Task: estimate the r2SCAN result for TiVMoAl (F-43m, #216).
Answer: free-carrier plasma frequency 2.53 eV, Fermi-surface rms average of v$_F$ 3.15 ×10⁵ m/s, ρ·λ 25.8 ×10⁻¹⁶ Ω m² and spin polarization P of the electric current 3 %

Q: What does r2SCAN give for Ti$_4$Sb (Imma, #74)?
A: The free-carrier plasma frequency is 1.99 eV, the Fermi-surface rms average of v$_F$ is 1.85 ×10⁵ m/s, the ρ·λ is 25.9 ×10⁻¹⁶ Ω m², the lowest plasma frequency ω$_p$ is 1.86 eV, the maximum Drude plasma frequency is 2.08 eV and the figure of merit ρλ along the optimal transport axis is 25.1 ×10⁻¹⁶ Ω m².

Q: What does r2SCAN give for Rh$_2$Zn$_5$ (R-3m, #166)?
A: The free-carrier plasma frequency is 5.64 eV, the Fermi-surface rms average of v$_F$ is 9.04 ×10⁵ m/s, the ρ·λ is 14.1 ×10⁻¹⁶ Ω m², the lowest plasma frequency ω$_p$ is 4.57 eV, the maximum Drude plasma frequency is 6.10 eV and the figure of merit ρλ along the optimal transport axis is 12.3 ×10⁻¹⁶ Ω m².

Q: What does r2SCAN give for Mg6RhSn2 (P-62m)?
A: The free-carrier plasma frequency is 4.34 eV, the Fermi-surface rms average of v$_F$ is 6.69 ×10⁵ m/s, the ρ·λ is 19.0 ×10⁻¹⁶ Ω m², the lowest plasma frequency ω$_p$ is 3.76 eV, the maximum Drude plasma frequency is 5.32 eV and the figure of merit ρλ along the optimal transport axis is 14.2 ×10⁻¹⁶ Ω m².

Task: estimate the r2SCAN result for ordered Hf$_{1.5}$Zr$_{0.5}$N (C2/m, #12).
Answer: free-carrier plasma frequency 3.36 eV, Fermi-surface rms average of v$_F$ 3.05 ×10⁵ m/s, ρ·λ 14.7 ×10⁻¹⁶ Ω m², lowest plasma frequency ω$_p$ 2.84 eV, maximum Drude plasma frequency 3.62 eV and figure of merit ρλ along the optimal transport axis 13.0 ×10⁻¹⁶ Ω m²

Task: estimate the r2SCAN result for MgAuSb (F-43m, #216).
Answer: free-carrier plasma frequency 2.59 eV, Fermi-surface rms average of v$_F$ 6.43 ×10⁵ m/s and ρ·λ 51.6 ×10⁻¹⁶ Ω m²

Task: estimate the r2SCAN result for Ba$_2$Pt$_4$Ge$_3$As (P-4m2, #115).
Answer: free-carrier plasma frequency 4.21 eV, Fermi-surface rms average of v$_F$ 5.50 ×10⁵ m/s, ρ·λ 16.2 ×10⁻¹⁶ Ω m², lowest plasma frequency ω$_p$ 1.98 eV, maximum Drude plasma frequency 4.96 eV and figure of merit ρλ along the optimal transport axis 11.4 ×10⁻¹⁶ Ω m²

Task: estimate the r2SCAN result for Sc$_2$PdGe$_2$ (P4/mbm, #127).
Answer: free-carrier plasma frequency 2.90 eV, Fermi-surface rms average of v$_F$ 3.10 ×10⁵ m/s, ρ·λ 19.9 ×10⁻¹⁶ Ω m², lowest plasma frequency ω$_p$ 2.76 eV, maximum Drude plasma frequency 3.15 eV and figure of merit ρλ along the optimal transport axis 15.5 ×10⁻¹⁶ Ω m²

Task: estimate the r2SCAN result for La$_4$TiN$_5$ (I4, #79).
Answer: free-carrier plasma frequency 2.63 eV, Fermi-surface rms average of v$_F$ 4.49 ×10⁵ m/s, ρ·λ 32.6 ×10⁻¹⁶ Ω m², lowest plasma frequency ω$_p$ 2.42 eV, maximum Drude plasma frequency 3.02 eV and figure of merit ρλ along the optimal transport axis 24.4 ×10⁻¹⁶ Ω m²

Q: What does r2SCAN give for SrMg$_6$Au$_4$ (P-6m2, #187)?
A: The free-carrier plasma frequency is 4.63 eV, the Fermi-surface rms average of v$_F$ is 6.01 ×10⁵ m/s, the ρ·λ is 15.8 ×10⁻¹⁶ Ω m², the lowest plasma frequency ω$_p$ is 3.65 eV, the maximum Drude plasma frequency is 6.13 eV and the figure of merit ρλ along the optimal transport axis is 10.2 ×10⁻¹⁶ Ω m².

Q: What does r2SCAN give for ZrTiCoPd (P4mm)?
A: The free-carrier plasma frequency is 3.89 eV, the Fermi-surface rms average of v$_F$ is 4.03 ×10⁵ m/s, the ρ·λ is 14.6 ×10⁻¹⁶ Ω m², the lowest plasma frequency ω$_p$ is 2.47 eV, the maximum Drude plasma frequency is 4.43 eV and the figure of merit ρλ along the optimal transport axis is 11.5 ×10⁻¹⁶ Ω m².

Q: What does r2SCAN give for Ag$_2$Zn$_3$Ga$_2$ (C2/m, #12)?
A: The free-carrier plasma frequency is 7.93 eV, the Fermi-surface rms average of v$_F$ is 11.3 ×10⁵ m/s, the ρ·λ is 9.48 ×10⁻¹⁶ Ω m², the lowest plasma frequency ω$_p$ is 5.90 eV, the maximum Drude plasma frequency is 8.98 eV and the figure of merit ρλ along the optimal transport axis is 7.64 ×10⁻¹⁶ Ω m².

Task: estimate the r2SCAN result for GaOsO$_4$ (I4$_1$md, #109).
Answer: free-carrier plasma frequency 0.23 eV, Fermi-surface rms average of v$_F$ 1.09 ×10⁵ m/s, lowest plasma frequency ω$_p$ 0.21 eV and maximum Drude plasma frequency 0.24 eV

Task: estimate the r2SCAN result for SrPd2InSn (P4/nmm).
Answer: free-carrier plasma frequency 4.99 eV, Fermi-surface rms average of v$_F$ 6.31 ×10⁵ m/s, ρ·λ 13.3 ×10⁻¹⁶ Ω m², lowest plasma frequency ω$_p$ 4.31 eV, maximum Drude plasma frequency 5.29 eV and figure of merit ρλ along the optimal transport axis 11.4 ×10⁻¹⁶ Ω m²

Q: What does r2SCAN give for LaCo2 (P6/mmm)?
A: The free-carrier plasma frequency is 2.20 eV, the Fermi-surface rms average of v$_F$ is 3.70 ×10⁵ m/s, the ρ·λ is 38.7 ×10⁻¹⁶ Ω m², the lowest plasma frequency ω$_p$ is 1.19 eV, the maximum Drude plasma frequency is 2.56 eV and the figure of merit ρλ along the optimal transport axis is 29.4 ×10⁻¹⁶ Ω m².

Task: estimate the r2SCAN result for LaInGa$_2$ (P4/mmm, #123).
Answer: free-carrier plasma frequency 5.80 eV, Fermi-surface rms average of v$_F$ 8.31 ×10⁵ m/s, ρ·λ 12.8 ×10⁻¹⁶ Ω m², lowest plasma frequency ω$_p$ 5.45 eV, maximum Drude plasma frequency 6.46 eV and figure of merit ρλ along the optimal transport axis 10.3 ×10⁻¹⁶ Ω m²

Task: estimate the r2SCAN result for La$_3$Au$_2$In (P4/mmm, #123).
Answer: free-carrier plasma frequency 4.04 eV, Fermi-surface rms average of v$_F$ 4.95 ×10⁵ m/s, ρ·λ 16.6 ×10⁻¹⁶ Ω m², lowest plasma frequency ω$_p$ 3.97 eV, maximum Drude plasma frequency 4.17 eV and figure of merit ρλ along the optimal transport axis 15.4 ×10⁻¹⁶ Ω m²

Task: estimate the r2SCAN result for Zr$_3$RhN (Cmcm, #63).
Answer: free-carrier plasma frequency 3.11 eV, Fermi-surface rms average of v$_F$ 3.47 ×10⁵ m/s, ρ·λ 18.8 ×10⁻¹⁶ Ω m², lowest plasma frequency ω$_p$ 2.79 eV, maximum Drude plasma frequency 3.57 eV and figure of merit ρλ along the optimal transport axis 14.3 ×10⁻¹⁶ Ω m²

Q: What does r²SCAN+rVV10 give for Nb2NiSe4S2 (C2/m)?
A: The free-carrier plasma frequency is 2.04 eV, the Fermi-surface rms average of v$_F$ is 4.28 ×10⁵ m/s, the ρ·λ is 53.3 ×10⁻¹⁶ Ω m², the lowest plasma frequency ω$_p$ is 0.34 eV, the maximum Drude plasma frequency is 3.38 eV and the figure of merit ρλ along the optimal transport axis is 20.0 ×10⁻¹⁶ Ω m².

Task: estimate the r²SCAN+rVV10 result for SrCaCuAl (R3m, #160).
Answer: free-carrier plasma frequency 3.80 eV, Fermi-surface rms average of v$_F$ 4.84 ×10⁵ m/s, ρ·λ 18.3 ×10⁻¹⁶ Ω m², lowest plasma frequency ω$_p$ 3.61 eV, maximum Drude plasma frequency 3.90 eV and figure of merit ρλ along the optimal transport axis 18.1 ×10⁻¹⁶ Ω m²

Q: What does r2SCAN give for In3ZrS6 (P21/m)?
A: The free-carrier plasma frequency is 0.95 eV, the Fermi-surface rms average of v$_F$ is 3.43 ×10⁵ m/s, the ρ·λ is 235 ×10⁻¹⁶ Ω m², the lowest plasma frequency ω$_p$ is 0.12 eV, the maximum Drude plasma frequency is 1.63 eV and the figure of merit ρλ along the optimal transport axis is 84.6 ×10⁻¹⁶ Ω m².

Q: What does r2SCAN give for La3RuPd (P-1)?
A: The free-carrier plasma frequency is 2.41 eV, the Fermi-surface rms average of v$_F$ is 2.89 ×10⁵ m/s, the ρ·λ is 25.9 ×10⁻¹⁶ Ω m², the lowest plasma frequency ω$_p$ is 2.20 eV, the maximum Drude plasma frequency is 2.60 eV and the figure of merit ρλ along the optimal transport axis is 22.5 ×10⁻¹⁶ Ω m².

Q: What does r²SCAN+rVV10 give for Laves phase CsBi$_2$?
A: The free-carrier plasma frequency is 6.14 eV, the Fermi-surface rms average of v$_F$ is 11.1 ×10⁵ m/s and the ρ·λ is 15.1 ×10⁻¹⁶ Ω m².

Q: What does r2SCAN give for ScZnIn (Imm2)?
A: The free-carrier plasma frequency is 3.52 eV, the Fermi-surface rms average of v$_F$ is 4.45 ×10⁵ m/s, the ρ·λ is 19.0 ×10⁻¹⁶ Ω m², the lowest plasma frequency ω$_p$ is 3.14 eV, the maximum Drude plasma frequency is 3.74 eV and the figure of merit ρλ along the optimal transport axis is 17.6 ×10⁻¹⁶ Ω m².

Task: estimate the r2SCAN result for Ni3Ir2Cu (Fddd).
Answer: free-carrier plasma frequency 3.37 eV, Fermi-surface rms average of v$_F$ 2.33 ×10⁵ m/s, ρ·λ 11.5 ×10⁻¹⁶ Ω m², lowest plasma frequency ω$_p$ 2.43 eV, maximum Drude plasma frequency 4.23 eV and figure of merit ρλ along the optimal transport axis 7.96 ×10⁻¹⁶ Ω m²

Q: What does r2SCAN give for CaLaPt (Amm2, #38)?
A: The free-carrier plasma frequency is 3.68 eV, the Fermi-surface rms average of v$_F$ is 4.55 ×10⁵ m/s, the ρ·λ is 18.2 ×10⁻¹⁶ Ω m², the lowest plasma frequency ω$_p$ is 2.60 eV, the maximum Drude plasma frequency is 4.24 eV and the figure of merit ρλ along the optimal transport axis is 13.8 ×10⁻¹⁶ Ω m².

Q: What does r2SCAN give for ordered Hf$_{0.5}$Zr$_{0.5}$Nb (Cmm2, #35)?
A: The free-carrier plasma frequency is 4.88 eV, the Fermi-surface rms average of v$_F$ is 3.70 ×10⁵ m/s, the ρ·λ is 8.29 ×10⁻¹⁶ Ω m², the lowest plasma frequency ω$_p$ is 3.87 eV, the maximum Drude plasma frequency is 5.71 eV and the figure of merit ρλ along the optimal transport axis is 6.33 ×10⁻¹⁶ Ω m².

Q: What does r2SCAN give for Ti4Ta2Sn3C3 (C2/c)?
A: The free-carrier plasma frequency is 4.15 eV, the Fermi-surface rms average of v$_F$ is 4.55 ×10⁵ m/s, the ρ·λ is 15.2 ×10⁻¹⁶ Ω m², the lowest plasma frequency ω$_p$ is 2.53 eV, the maximum Drude plasma frequency is 4.76 eV and the figure of merit ρλ along the optimal transport axis is 12.1 ×10⁻¹⁶ Ω m².

Task: estimate the r2SCAN result for Sr$_3$Pd$_2$Ga$_3$ (Cmcm, #63).
Answer: free-carrier plasma frequency 3.17 eV, Fermi-surface rms average of v$_F$ 4.52 ×10⁵ m/s, ρ·λ 24.2 ×10⁻¹⁶ Ω m², lowest plasma frequency ω$_p$ 1.60 eV, maximum Drude plasma frequency 4.73 eV and figure of merit ρλ along the optimal transport axis 11.1 ×10⁻¹⁶ Ω m²

Q: What does r2SCAN give for LiPa$_5$Se$_8$ (I-4, #82)?
A: The free-carrier plasma frequency is 0.61 eV, the Fermi-surface rms average of v$_F$ is 0.92 ×10⁵ m/s, the ρ·λ is 148 ×10⁻¹⁶ Ω m², the lowest plasma frequency ω$_p$ is 0.60 eV, the maximum Drude plasma frequency is 0.61 eV and the figure of merit ρλ along the optimal transport axis is 141 ×10⁻¹⁶ Ω m².

Q: What does r2SCAN give for Y$_2$Ni$_5$P$_3$ (Cmc2$_1$, #36)?
A: The free-carrier plasma frequency is 2.25 eV, the Fermi-surface rms average of v$_F$ is 2.42 ×10⁵ m/s, the ρ·λ is 24.6 ×10⁻¹⁶ Ω m², the lowest plasma frequency ω$_p$ is 1.17 eV, the maximum Drude plasma frequency is 3.06 eV and the figure of merit ρλ along the optimal transport axis is 13.7 ×10⁻¹⁶ Ω m².

Task: estimate the r2SCAN result for Nb$_4$InC$_2$P (P-6m2, #187).
Answer: free-carrier plasma frequency 4.27 eV, Fermi-surface rms average of v$_F$ 4.64 ×10⁵ m/s, ρ·λ 13.6 ×10⁻¹⁶ Ω m², lowest plasma frequency ω$_p$ 3.02 eV, maximum Drude plasma frequency 4.77 eV and figure of merit ρλ along the optimal transport axis 11.1 ×10⁻¹⁶ Ω m²